Calculated properties

Formula, Space group, Method, Result
NaAg5Br8, No. 82, r2SCAN+rVV10, interband ε2 (3 eV) 0.35; interband ε2 (5 eV) 3.2
Y8CoIr2, No. 12, r2SCAN, interband ε2 (3 eV) 10; interband ε2 (5 eV) 5.6
BaZnP2, No. 139, r2SCAN, interband ε2 (0.5 eV) 5.6; interband ε2 (0.75 eV) 4.6; interband ε2 (1 eV) 7.8; interband ε2 (1.25 eV) 3.5; interband ε2 (1.5 eV) 2.5; interband ε2 (2 eV) 1.9
AgZn2GaSe4, No. 6, r2SCAN, interband ε2 (3 eV) 3.4; interband ε2 (5 eV) 8.5
Ba2Pd3Ag, No. 166, r2SCAN, interband ε2 (3 eV) 13; interband ε2 (5 eV) 5.4
ScPtSi3, No. 10, r2SCAN, interband ε2 (0.5 eV) 43; interband ε2 (0.75 eV) 37; interband ε2 (1 eV) 29; interband ε2 (1.25 eV) 21; interband ε2 (1.5 eV) 18; interband ε2 (2 eV) 18
Ta2RhAu, No. 47, r2SCAN, interband ε2 (3 eV) 13; interband ε2 (5 eV) 12
Mg3RhSn2, No. 71, r2SCAN, interband ε2 (3 eV) 11; interband ε2 (5 eV) 6.8
La3IrPt, C2/m, r2SCAN, interband ε2 (0.5 eV) 55; interband ε2 (0.75 eV) 40; interband ε2 (1 eV) 37; interband ε2 (1.25 eV) 25; interband ε2 (1.5 eV) 19; interband ε2 (2 eV) 11
TaCoRhCu, Pmmm, r2SCAN, interband ε2 (3 eV) 31; interband ε2 (5 eV) 9.7
DyCo2B2, No. 139, r2SCAN, interband ε2 (3 eV) 8.9; interband ε2 (5 eV) 8.3
V6IrAs, No. 200, r2SCAN, interband ε2 (0.5 eV) 82; interband ε2 (0.75 eV) 46; interband ε2 (1 eV) 53; interband ε2 (1.25 eV) 55; interband ε2 (1.5 eV) 57; interband ε2 (2 eV) 35
Pd4AgP, No. 15, r2SCAN, interband ε2 (3 eV) 10; interband ε2 (5 eV) 6.5
MgZr2Au, P4mm, r2SCAN, interband ε2 (0.5 eV) 41; interband ε2 (0.75 eV) 41; interband ε2 (1 eV) 40; interband ε2 (1.25 eV) 35; interband ε2 (1.5 eV) 34; interband ε2 (2 eV) 24
Na2RaSn, No. 59, r2SCAN, interband ε2 (3 eV) 7.8; interband ε2 (5 eV) 2.7
B2 CoGa, Pm-3m, r2SCAN, interband ε2 (0.5 eV) 17; interband ε2 (0.75 eV) 19; interband ε2 (1 eV) 22; interband ε2 (1.25 eV) 22; interband ε2 (1.5 eV) 19; interband ε2 (2 eV) 16